Computed values

1. iodine in silver: DFT-r2SCAN slope of the stacking-fault energy -3.227 mJ/m² per at.%, stacking-fault energy of the pure metal 18.212 mJ/m², volume added per dissolved atom 17.072 Å³